formula, symmetry, case, measured, theory, result
LaMgPd, P-62m, -, -, r²SCAN+rVV10, density 6.30 g/cm³; energy above competing phases -10 meV/atom; cohesive energy 4.13 eV/atom; states at Fermi level 0.71 per eV per atom
Mg2Pt2BiSb, R3m, -, -, DFT (r2SCAN), density 9.82 g/cm³; energy above competing phases 8 meV/atom; cohesive energy 3.96 eV/atom; states at Fermi level 0.41 per eV per atom
NiRuAl2, Fm-3m, -, -, DFT (r2SCAN), density 7.11 g/cm³; cohesive energy 5.27 eV/atom; states at Fermi level 0.40 per eV per atom
EuPtN, P4_2/mmc, -, -, DFT (r2SCAN), density 11.24 g/cm³; energy above competing phases 20 meV/atom; cohesive energy 5.13 eV/atom; states at Fermi level 0.55 per eV per atom
HfGe, Fm-3m, -, -, r²SCAN+rVV10, density 10.60 g/cm³; cohesive energy 6.08 eV/atom; states at Fermi level 0.21 per eV per atom
SrO2, I4/mmm, -, density 4.78 g/cm³, DFT (r2SCAN), density 4.76 g/cm³; energy above competing phases 9 meV/atom; cohesive energy 4.58 eV/atom
Rb2Se5, C2/m, -, -, r²SCAN+rVV10, density 4.42 g/cm³; energy above competing phases -10 meV/atom; cohesive energy 2.87 eV/atom
BaRhSn3, I4mm, -, -, DFT (r2SCAN), density 7.44 g/cm³; energy above competing phases -22 meV/atom; cohesive energy 4.10 eV/atom; states at Fermi level 0.37 per eV per atom
CsTlNiF6, F-43m, -, -, r²SCAN+U, density 5.61 g/cm³
YFe4B8, Fmmm, without spin polarization, -, DFT (r2SCAN), density 5.61 g/cm³; cohesive energy 5.56 eV/atom; states at Fermi level 0.362 per eV per atom
SrScAs, I4/mmm, -, -, r²SCAN+rVV10, density 4.43 g/cm³; cohesive energy 4.17 eV/atom; states at Fermi level 0.538 per eV per atom
K2CrF4, P2_1/c, -, -, r²SCAN+U+rVV10, density 3.02 g/cm³; energy above competing phases 78 meV/atom
ThAlSiC2, P3m1, -, -, vdW-DF-cx, density 7.85 g/cm³; states at Fermi level 0.29 per eV per atom
CsY2Pb2, I4/mmm, -, -, DFT-PBE, density 5.88 g/cm³; energy above competing phases 308 meV/atom; cohesive energy 3.15 eV/atom; states at Fermi level 0.98 per eV per atom
Cs2SrBeI6, Cmc2_1, -, -, DFT (r2SCAN), density 3.76 g/cm³; energy above competing phases 39 meV/atom; cohesive energy 2.94 eV/atom
La9Mn2I8, P-3m1, -, -, DFT (r2SCAN), density 6.35 g/cm³; energy above competing phases 7 meV/atom; cohesive energy 3.79 eV/atom; states at Fermi level 0.28 per eV per atom
TiPdSn, Pnma, no spin, -, DFT (r2SCAN), density 8.35 g/cm³; cohesive energy 4.50 eV/atom; states at Fermi level 0.185 per eV per atom
LaCoC2, Cc, -, -, DFT (r2SCAN), density 6.82 g/cm³; energy above competing phases -64 meV/atom; cohesive energy 6.28 eV/atom; states at Fermi level 0.08 per eV per atom
VW3, Fm-3m, -, -, DFT (r2SCAN), density 16.44 g/cm³; cohesive energy 7.24 eV/atom; states at Fermi level 0.39 per eV per atom
DyPt2In, P6_3/mmc, -, -, DFT-PBE, density 13.48 g/cm³; energy above competing phases -32 meV/atom; states at Fermi level 0.56 per eV per atom
BaMgI4, I-4, -, -, r²SCAN+rVV10, density 4.39 g/cm³; energy above competing phases 156 meV/atom; cohesive energy 3.15 eV/atom
NaIn5Se5S3, Cm, -, -, r²SCAN+rVV10, density 4.52 g/cm³; energy above competing phases 49 meV/atom; cohesive energy 3.42 eV/atom
LiBeP, P4/nmm, -, density 1.98 g/cm³ (anti-PbFCl type), DFT (r2SCAN), density 1.99 g/cm³; energy above competing phases -127 meV/atom; cohesive energy 3.59 eV/atom
RbTaO2(OH)2, Pmn2_1, -, -, DFT (r2SCAN), density 5.65 g/cm³; energy above competing phases 10 meV/atom; cohesive energy 5.26 eV/atom